{"compound": "HgCdSeS", "space_group": "R3m", "method": "r2SCAN, harmonic", "first phonon band gap edge ratio from r2SCAN (upper/lower, 1 when there is no gap)": 1.05, "zero-point vibrational energy (ZPVE) from the r2SCAN meta-GGA [meV per atom]": 24.6, "r2SCAN phonon entropy Sph(298 K) [J/(mol K)]": 178.0}